1. TiSn3S8 (#156), phosphorus replacing sulfur (site 6 of 8), substituted fraction x = 1/24: r2SCAN+D3(BJ) lattice parameter a 3.601 Å, lattice parameter c 23.69 Å, average nearest-neighbor distance at the 3-coordinate dopant site 2.594 Å, ΔV_atom/V_atom -0.135 %
2. Ti2Co7 (#12): MACE-MPA-0 (machine-learned potential) bulk modulus B 209 GPa
3. RbCuAuCl6 (P1): r2SCAN+rVV10 abs(m_spin) on Cu (SOC) 0.56 Bohr magnetons, spin contribution to the total magnetic moment with SOC 1.00 μB per formula unit
4. KCdAsO4 (#148): r²SCAN ab-plane effective electron mass 0.38 m0, electron effective mass along c 0.77 m0